First-principles data

With r2SCAN with spin–orbit coupling, we obtain for potassium diuranate (#14) an intrinsic Seebeck coefficient at 900 K of -60 μV K⁻¹. Calculations on Cu4TiTe4 (I-42m) with r2SCAN with spin–orbit coupling (remark: The undoped crystal's own electrons and holes change the coefficient by 10 μV/K or more up to 10¹⁹ per cm³ at 900 K, and the second set's often at heavier doping and lower temperature too. Those values hang on the gap, and on giving electrons and holes the same relaxation time. r2SCAN usually makes a gap too narrow. HSE06 gives these bands a gap of 1.47 eV) yield an undoped a-axis Seebeck coefficient at 600 K of 167 μV K⁻¹, an undoped a-axis Seebeck coefficient at 900 K of 183 μV K⁻¹, an intrinsic Seebeck coefficient along the c axis at 600 K of -204 μV K⁻¹ and an intrinsic Seebeck coefficient along the c axis at 900 K of -70 μV K⁻¹.